According to r2SCAN+rVV10, Tl2Rb3I5 [C2/m, monoclinic] has an energy spacing of the two uppermost valence bands of 0.20 eV. At the r2SCAN with HSE06 band edges level, Ca-site La (LaCa) in CaSiB2O6 [R-3, rhombohedral] shows a zero-phonon line for hole capture in charge state 0 of 6.52 eV, a relaxation energy for hole capture in charge state 0 of 1.99 eV, an average phonon energy for hole capture in charge state 0 of 95 meV, a lower bound on the Huang–Rhys factor S for hole capture in charge state 0 of 20.9, a classical activation energy for non-radiative capture of a hole by the defect with charge 0 of 2.57 eV and an emission peak energy for radiative hole capture in charge state 0 of 4.53 eV. At the PET-OMAD-S (machine-learned potential) level, Y2IrSi2 [C2/m] shows a volume per atom of 19 Å³ per atom. At the r²SCAN level, Zn2Au4Ba [I4/mmm, tetragonal] shows an EFG tensor eigenvalue V_zz for Ba of -3.57 ×10²¹ V/m², a quadrupole asymmetry parameter for barium of 0.00, a Ba quadrupolar coupling constant C_Q (absolute value) of 20.4 MHz, a highest-frequency Ba NQR line of 10.2 MHz, an EFG tensor eigenvalue V_zz for Zn of -0.36 ×10²¹ V/m² and a quadrupole asymmetry parameter for zinc of 0.00. According to r²SCAN, GaNb2Ti3 [P-3m1, trigonal] has a plasma frequency ω_p of 2.22 eV, a root-mean-square Fermi velocity of 2.34 ×10⁵ m/s, a ρ_0λ product of 24.3 ×10⁻¹⁶ Ω m², a lowest free-carrier plasma energy of 2.19 eV, a highest plasma frequency ω_p in any direction of 2.27 eV and a ρ × λ (best axis) of 23.6 ×10⁻¹⁶ Ω m². At the r²SCAN level, CoFeY [P-6m2, hexagonal] shows a volume per atom of 18 Å³ per atom. At the r²SCAN level, Al5RhSc [P4/mmm, tetragonal] (remark: metallic, and in good metals electrons carry most of the heat) shows a K/μ of 1.51, a longitudinal acoustic velocity of 7.21 km s⁻¹, a transverse elastic wave velocity v_t of 4.28 km s⁻¹, a v_m of 4.74 km s⁻¹, a characteristic Debye temperature Θ of 550 K and a κ_min of 1.3 W/m·K. According to r²SCAN, PtRbTeO6 [P312, trigonal] has a N_5d(E_F) of Pt in states/(eV·Pt atom) of 0.33, a N_5s(E_F) of Te in states/(eV·Te atom) of 0.001, a N_5p(E_F) of Te in states/(eV·Te atom) of 0.014 and a N_2p(E_F) of O in states/(eV·O atom) of 0.097.